DFT results

[r²SCAN+rVV10] ordered SnI0.5Br1.5 (C2/m, #12): formation energy per atom = -0.73 eV/atom
[DFT-r2SCAN] YPtAl2 (Pnma, #62): formation energy per atom = -1.05 eV/atom